Calculated properties

Calculations on orthorhombic zinc tantalum oxide (ZnTa2O6) (space group Imm2) with r2SCAN+rVV10 yield an E_form of -2.78 eV/atom.